## Cs2NaPuAt6 [Fm-3m]
r²SCAN+rVV10 results
calculated total gap width in the non-metallic spin channel: 3.12 eV

## Ba3Sc2O7 [I4/mmm]
r²SCAN results
calculated total gap width in the non-metallic spin channel: 4.75 eV

## BiHfIrO6 [P-31c]
r²SCAN results
calculated total gap width in the non-metallic spin channel: 2.62 eV

## Pu7GeCl12 [R-3]
r²SCAN+U results
calculated total gap width in the non-metallic spin channel: 2.33 eV

## KMoBr6 [C2/c]
r²SCAN+U+rVV10 results
calculated total gap width in the non-metallic spin channel: 2.07 eV

## ScCrO4 [I4_1/amd]
r²SCAN results
calculated total gap width in the non-metallic spin channel: 2.84 eV

## SrYNiO4 [I4mm]
r²SCAN+U results
calculated total gap width in the non-metallic spin channel: 2.59 eV

## Mg2MnIrO6 [R3]
r²SCAN+U results
calculated total gap width in the non-metallic spin channel: 2.50 eV

## Ra2EuRhO6 [Fm-3m]
r²SCAN results
calculated total gap width in the non-metallic spin channel: 3.09 eV